Calculated properties

DFT-LDA gives VSn4 in I-42m a total magnetic moment of 0.00 μB/formula unit.